Computed values

Calculations on magnesium incorporated on the yttrium sublattice in BaYCuTe<sub>3</sub> (Cmcm, No. 63) (under the most favorable growth conditions for the defect) with r2SCAN+rVV10 with HSE06 band edges yield an E<sub>form</sub> at the VBM (q = 0) of 0.62 eV and an E<sub>form</sub> at the VBM (q = -1) of 0.65 eV.
With r2SCAN, we obtain for LiYCu<sub>2</sub>As<sub>2</sub> (P-3m1, No. 164) an avg. Bader charge (Li) of 0.87 e, an avg. Bader charge (Y) of 1.78 e, an avg. Bader charge (Cu) of -0.02 e and an avg. Bader charge (As) of -1.30 e.
With r2SCAN, we obtain for Ag4MgCdGe2Te8 (P-4) an atomic volume of 32.1 Å³ per atom.
With r2SCAN, we obtain for a neutral vacant antimony site in ullmannite-type PdSbSe (Sb-rich) a defect formation enthalpy ΔH<sub>f</sub> of 1.74 eV.
With r2SCAN+D4, we obtain for Bi<sub>4</sub>As<sub>2</sub>Te<sub>3</sub> (P-3m1, No. 164) a G-modulus of 24 GPa and a Young's modulus of elasticity of 58 GPa.
With PBEsol, we obtain for selenium incorporated on the arsenic sublattice in a sheet of AsP<sub>3</sub> (1/12 substitution) a total spin magnetic moment of the cell of 1 Bohr magnetons and a maximum local spin moment of 0.300 Bohr magnetons.
Calculations on Y<sub>6</sub>Rh<sub>2</sub>In (Immm, No. 71) with r2SCAN yield a ρλ along the worst axis of 61.2 ×10⁻¹⁶ Ω m².
Calculations on TiSiC<sub>2</sub> (Pmc2<sub>1</sub>, No. 26) with SCAN yield a directionally averaged hole effective mass (harmonic mean) of 0.544 mₑ.
Calculations on nickel incorporated on the bismuth sublattice in BiIn<sub>3</sub>S<sub>4</sub> (Cc, No. 9) (under the most favorable growth conditions for the defect) with r2SCAN+rVV10 with HSE06 band edges yield an E<sub>form</sub> at the VBM (q = +3) of -0.48 eV, an E<sub>form</sub> at the VBM (q = +2) of -0.33 eV, an E<sub>form</sub> at the VBM (q = +1) of 0.03 eV and an E<sub>form</sub> at the VBM (q = 0) of 1.22 eV.
Calculations on Cs<sub>4</sub>RbNaBi<sub>2</sub> (P-6m2, No. 187) with HSE06 yield a calculated direct band gap of 0.50 eV and a calculated SOC-corrected band gap of 0.00 eV.
Calculations on BaPd2Sn (Pmmn) with r2SCAN+rVV10 yield an ω<sub>p</sub>,a of 5.40 eV, a plasma frequency along the b axis of 4.61 eV, a ħω_p,c of 0.92 eV and a largest principal plasma frequency of 5.40 eV.
With HSE06, we obtain for CsK<sub>3</sub>AuCl<sub>3</sub> (Pm-3m, No. 221) a calculated VBM–CBM gap of 4.46 eV.